DFT results

[r2SCAN] ZnHgTe2 in P3m1 (remark: doubtful): c-axis lattice thermal conductivity at 300 K = 1.427 W/(m·K)